Compound; Symmetry; Theory; Remark; Result
BaNb2O4; Pbcm; r2SCAN, harmonic, at constant volume; -; C_V(298 K) from r2SCAN harmonic phonons 134.4 J/(mol K)
TiMoRu₆; P4/mmm, #123; PBEsol+DMFT; -; Sommerfeld parameter γ 26.280 mJ/(mol K²)
Sc₂CoPd; P4/mmm, #123; r²SCAN; -; "ΔE_hull 31 meV atom⁻¹; cohesive energy per atom 4.83 eV atom⁻¹; DOS at E_F 0.48 per eV per atom; γ_band 4.48 mJ/(mol K²); theoretical density 6.27 g/cc"
NiAl₃ alloyed with Cu at 4 of 8 Ni positions and Bi at 2 of 24 Al positions; -; r²SCAN; it fails the test of stability; "volume change vs. the unreacted elements -2.12 %; energy of formation ΔE_f -0.155 eV/atom; energy above the convex hull of competing phases 0.11 eV/atom"
HfVSe₄; P2/m, #10; r2SCAN+rVV10; -; "ΔE_hull 62 meV atom⁻¹; cohesive energy per atom 4.88 eV atom⁻¹; DOS at E_F 0.24 per eV per atom; γ_band 3.48 mJ/(mol K²); theoretical density 6.41 g/cc; DFT+SOC formation energy -1.143 eV atom⁻¹"
La₃Sc; I4/mmm, #139; r²SCAN; -; "ΔE_hull 52 meV atom⁻¹; cohesive energy per atom 3.90 eV atom⁻¹; DOS at E_F 1.30 per eV per atom; γ_band 12.28 mJ/(mol K²); theoretical density 5.72 g/cc"
Sc₃CBi; Cmmm, #65; r²SCAN; -; "ΔE_hull 0.0 meV atom⁻¹; cohesive energy per atom 5.16 eV atom⁻¹; DOS at E_F 0.50 per eV per atom; γ_band 5.90 mJ/(mol K²); theoretical density 6.05 g/cc; DFT+SOC formation energy -0.748 eV atom⁻¹"
Mn(SO₂)₂(AsF₆)₂; Fdd2, #43; r2SCAN+U; -; "S_vib(50 K) 105 J/(mol K); S_vib(100 K) 227 J/(mol K); S_vib(200 K) 420 J/(mol K); S_vib(298 K) 567 J/(mol K); S_vib(600 K) 878 J/(mol K); S_vib(1000 K) 1130 J/(mol K)"